DFT results

Formula & Symmetry & Case & Theory & Result \\
\hline
Y$_2$AgAuO$_4$ & P$\bar{6}$m2 & at T = 300 K & r²SCAN & third-order force as a percentage of the second-order force for classical thermal displacements 19; percentage contribution of four-phonon processes to the scattering of heat-carrying phonons 15; coherences' conductivity κ$_C$ as a percentage of total lattice thermal conductivity 1 \\
1T-platinum disulphide & - & at T = 600 K & r2SCAN+rVV10 & third-order force as a percentage of the second-order force for classical thermal displacements 17; percentage contribution of four-phonon processes to the scattering of heat-carrying phonons 8; coherences' conductivity κ$_C$ as a percentage of total lattice thermal conductivity 0.00 \\
Ag$_2$GeTe$_3$ & Cmc2$_1$ & at T = 300 K & r2SCAN+rVV10 & third-order force as a percentage of the second-order force for classical thermal displacements 25; percentage contribution of four-phonon processes to the scattering of heat-carrying phonons 30; coherences' conductivity κ$_C$ as a percentage of total lattice thermal conductivity 21 \\
AgMnCrS$_4$ & Imma & at T = 600 K & r²SCAN & third-order force as a percentage of the second-order force for classical thermal displacements 25; percentage contribution of four-phonon processes to the scattering of heat-carrying phonons 13; coherences' conductivity κ$_C$ as a percentage of total lattice thermal conductivity 10 \\
K$_4$BeAs$_2$ & R$\bar{3}$m & at T = 300 K & r2SCAN+rVV10 & third-order force as a percentage of the second-order force for classical thermal displacements 24; percentage contribution of four-phonon processes to the scattering of heat-carrying phonons 13; coherences' conductivity κ$_C$ as a percentage of total lattice thermal conductivity 9 \\
LaI3 & Cmcm & at 600 K & r2SCAN+rVV10 & third-order force as a percentage of the second-order force for classical thermal displacements 26; percentage contribution of four-phonon processes to the scattering of heat-carrying phonons 13; coherences' conductivity κ$_C$ as a percentage of total lattice thermal conductivity 15 \\
GdNiBi & F$\bar{4}$3m & at T = 600 K & r²SCAN & third-order force as a percentage of the second-order force for classical thermal displacements 21; percentage contribution of four-phonon processes to the scattering of heat-carrying phonons 14; coherences' conductivity κ$_C$ as a percentage of total lattice thermal conductivity 3 \\
NaDyPd$_6$O$_8$ & Pm$\bar{3}$ & at T = 600 K & r²SCAN & third-order force as a percentage of the second-order force for classical thermal displacements 22; percentage contribution of four-phonon processes to the scattering of heat-carrying phonons 18; coherences' conductivity κ$_C$ as a percentage of total lattice thermal conductivity 8 \\
α-VTeO4 & P21/c & at 300 K & r2SCAN+U+rVV10 & third-order force as a percentage of the second-order force for classical thermal displacements 15; percentage contribution of four-phonon processes to the scattering of heat-carrying phonons 6; coherences' conductivity κ$_C$ as a percentage of total lattice thermal conductivity 6 \\
Sr3CaPtO6 & R-3c & at 300 K & r²SCAN & third-order force as a percentage of the second-order force for classical thermal displacements 15; percentage contribution of four-phonon processes to the scattering of heat-carrying phonons 5; coherences' conductivity κ$_C$ as a percentage of total lattice thermal conductivity 7 \\
GaAl$_3$As$_4$ & P$\bar{4}$3m & at T = 600 K & r²SCAN & third-order force as a percentage of the second-order force for classical thermal displacements 22; percentage contribution of four-phonon processes to the scattering of heat-carrying phonons 20; coherences' conductivity κ$_C$ as a percentage of total lattice thermal conductivity 1 \\
AgAlSiTe4 & I-4 & at 600 K & r2SCAN+rVV10 & third-order force as a percentage of the second-order force for classical thermal displacements 27; percentage contribution of four-phonon processes to the scattering of heat-carrying phonons 19; coherences' conductivity κ$_C$ as a percentage of total lattice thermal conductivity 7 \\
barium closo-dodecaborate & P31c & at T = 600 K & r²SCAN & third-order force as a percentage of the second-order force for classical thermal displacements 22 \\
Ag$_2$MgSnTe$_4$ & I$\bar{4}$2m & at T = 300 K & r2SCAN+rVV10 & third-order force as a percentage of the second-order force for classical thermal displacements 24; percentage contribution of four-phonon processes to the scattering of heat-carrying phonons 33; coherences' conductivity κ$_C$ as a percentage of total lattice thermal conductivity 9 \\
Sr$_2$FeSbO$_6$ & P2$_1$/c & at T = 300 K & r2SCAN+U & third-order force as a percentage of the second-order force for classical thermal displacements 15; percentage contribution of four-phonon processes to the scattering of heat-carrying phonons 16; coherences' conductivity κ$_C$ as a percentage of total lattice thermal conductivity 20 \\
Ta$_2$Sb$_2$S$_7$ & Imm2 & at T = 300 K & r2SCAN+rVV10 & third-order force as a percentage of the second-order force for classical thermal displacements 15; percentage contribution of four-phonon processes to the scattering of heat-carrying phonons 9; coherences' conductivity κ$_C$ as a percentage of total lattice thermal conductivity 3 \\
CaYCuTeS$_2$ & Cmcm & at T = 600 K & r²SCAN & third-order force as a percentage of the second-order force for classical thermal displacements 29; percentage contribution of four-phonon processes to the scattering of heat-carrying phonons 14; coherences' conductivity κ$_C$ as a percentage of total lattice thermal conductivity 14 \\
beta-plumbous oxide & Pbcm & at T = 300 K & r2SCAN+rVV10 & third-order force as a percentage of the second-order force for classical thermal displacements 18; percentage contribution of four-phonon processes to the scattering of heat-carrying phonons 10; coherences' conductivity κ$_C$ as a percentage of total lattice thermal conductivity 7 \\
CuAlGeS4 & I-4 & at 600 K & r²SCAN & third-order force as a percentage of the second-order force for classical thermal displacements 25; percentage contribution of four-phonon processes to the scattering of heat-carrying phonons 19; coherences' conductivity κ$_C$ as a percentage of total lattice thermal conductivity 3 \\
Sr$_3$Ga$_2$Sb$_4$ & C2/c & at T = 300 K & r2SCAN+rVV10 & third-order force as a percentage of the second-order force for classical thermal displacements 21; percentage contribution of four-phonon processes to the scattering of heat-carrying phonons 10; coherences' conductivity κ$_C$ as a percentage of total lattice thermal conductivity 13 \\
Ga$_3$AsTeSe$_2$ & Cm & at T = 600 K & r2SCAN+rVV10 & third-order force as a percentage of the second-order force for classical thermal displacements 24; percentage contribution of four-phonon processes to the scattering of heat-carrying phonons 27; coherences' conductivity κ$_C$ as a percentage of total lattice thermal conductivity 3 \\
FeRuO4 & P21/c & at 300 K & r2SCAN+U & third-order force as a percentage of the second-order force for classical thermal displacements 15; percentage contribution of four-phonon processes to the scattering of heat-carrying phonons 4; coherences' conductivity κ$_C$ as a percentage of total lattice thermal conductivity 2 \\
platinum sesquisulfide & R$\bar{3}$m & at T = 300 K & r2SCAN+rVV10 & third-order force as a percentage of the second-order force for classical thermal displacements 15; percentage contribution of four-phonon processes to the scattering of heat-carrying phonons 6; coherences' conductivity κ$_C$ as a percentage of total lattice thermal conductivity 1 \\
KBa$_4$Bi$_3$O & I4/mcm & at T = 300 K & r2SCAN+rVV10 & third-order force as a percentage of the second-order force for classical thermal displacements 22; percentage contribution of four-phonon processes to the scattering of heat-carrying phonons 15; coherences' conductivity κ$_C$ as a percentage of total lattice thermal conductivity 9 \\
BaY$_2$PtO$_5$ & P4/mbm & at T = 600 K & r²SCAN & third-order force as a percentage of the second-order force for classical thermal displacements 21; percentage contribution of four-phonon processes to the scattering of heat-carrying phonons 17; coherences' conductivity κ$_C$ as a percentage of total lattice thermal conductivity 35 \\
double perovskite tricalcium tellurate & - & at T = 300 K & r²SCAN & third-order force as a percentage of the second-order force for classical thermal displacements 14; percentage contribution of four-phonon processes to the scattering of heat-carrying phonons 16; coherences' conductivity κ$_C$ as a percentage of total lattice thermal conductivity 16 \\
huntite-type terbium aluminium borate & - & at T = 300 K & r²SCAN & third-order force as a percentage of the second-order force for classical thermal displacements 12; percentage contribution of four-phonon processes to the scattering of heat-carrying phonons 8; coherences' conductivity κ$_C$ as a percentage of total lattice thermal conductivity 6 \\
MgInSb & Pnma & at 300 K & r2SCAN+rVV10 & third-order force as a percentage of the second-order force for classical thermal displacements 28; percentage contribution of four-phonon processes to the scattering of heat-carrying phonons 21; coherences' conductivity κ$_C$ as a percentage of total lattice thermal conductivity 22 \\
FeSbS & P21/c & at 600 K & r²SCAN & third-order force as a percentage of the second-order force for classical thermal displacements 18; percentage contribution of four-phonon processes to the scattering of heat-carrying phonons 3; coherences' conductivity κ$_C$ as a percentage of total lattice thermal conductivity 2 \\
CaNb$_2$O$_3$(PO$_4$)$_2$ & C2/c & at T = 300 K & r²SCAN & third-order force as a percentage of the second-order force for classical thermal displacements 13; percentage contribution of four-phonon processes to the scattering of heat-carrying phonons 11; coherences' conductivity κ$_C$ as a percentage of total lattice thermal conductivity 24 \\
ScRhTe & F-43m & at 600 K & r²SCAN & third-order force as a percentage of the second-order force for classical thermal displacements 23; percentage contribution of four-phonon processes to the scattering of heat-carrying phonons 9; coherences' conductivity κ$_C$ as a percentage of total lattice thermal conductivity 1 \\
L10 iron platinum & - & at T = 300 K & r²SCAN & third-order force as a percentage of the second-order force for classical thermal displacements 16; percentage contribution of four-phonon processes to the scattering of heat-carrying phonons 8; coherences' conductivity κ$_C$ as a percentage of total lattice thermal conductivity 1 \\